Computed values

| Crystal | Symmetry | Functional | Result |
|---|---|---|---|
| ZrV2GaN | Cmcm | optPBE-vdW | E_f -0.8 eV atom⁻¹ |
| Fe5Si | Cmmm | r2SCAN with spin–orbit coupling | MCA constant 0.74 MJ/m³; E_MAE 0.064 meV per magnetic atom; anisotropy field 0.89 T; magnetic hardness parameter √(K/(μ₀M_s²)) 0.46; upper limit of the energy product 856 kJ/m³; spin-only saturation magnetization μ₀M_s 2.10 T |